DFT results

| compound | space group | system | functional | softest optical mode frequency at q = 0 (negative if unstable) [cm⁻¹] |
|---|---|---|---|---|
| Ni9Pd2Li | P-3m1 | on the lattice of LiPd2Cu9 | PET-OMat-S (machine-learned potential) | 87.87 |